First-principles data

Task: estimate the DFT (PBEsol) result for RuPd5 intermetallic (#189) (-1.5% uniaxial strain along [11-20]) (remark: doubtful: the average over energy may be far from the value at the Fermi level itself, and can even change the other way).
Answer: electronic DOS in a window of about ±0.2 eV centered on the Fermi energy 1.849 states/eV per atom

Q: What does r2SCAN meta-GGA give for SrPd2Ge2 (strontium palladium germanide) (#139)?
A: The electronic DOS in a window of about ±0.2 eV centered on the Fermi energy is 0.521 states/eV per atom, the Drude ħω_p (rms average over x, y and z) is 5.434 eV, the ab-plane unscreened plasma frequency is 5.358 eV, the intraband plasma energy for polarisation parallel to the c axis is 5.584 eV, the orientation-averaged ρλ product is 11.33 10⁻¹⁶ Ω m² and the basal-plane ρλ is 10.87 10⁻¹⁶ Ω m².

Q: What does r2SCAN meta-GGA give for Heusler ScPd2Pb?
A: The electronic DOS in a window of about ±0.2 eV centered on the Fermi energy is 0.460 states/eV per atom and the Fermi-surface average of vF is 5.682 10⁵ m/s.

Q: What does r2SCAN+SOC give for AgLa2Y intermetallic (#119) (on the lattice of MgLa2Y) (remark: doubtful: the average over energy may be far from the value at the Fermi level itself, and can even change the other way)?
A: The electronic DOS in a window of about ±0.2 eV centered on the Fermi energy is 1.680 states/eV per atom.